DFT results

PBE gives chromium manganese carbide (Cr2MnC2) [Pnma] a volume of the conventional unit cell (Z = 4) of 171.6 Å³.
r²SCAN gives HgZn2O3 [Fdd2] a volume of the conventional unit cell (96 atoms) of 1289 Å³ and a volume per atom of 13.43 Å³.
SevenNet-0+D3(BJ) (machine-learned potential) gives gallium lead bromide (Ga2PbBr6) [R3] a volume of the conventional unit cell (hexagonal axes, Z = 3) of 879.4 Å³ and a volume per atom of 32.57 Å³.
MACE-MPA-0 (machine-learned potential) predicts that In2Hf2O7 [C2/m] has a volume of the conventional unit cell (Z = 2) of 343.4 Å³ and a volume per atom of 15.61 Å³.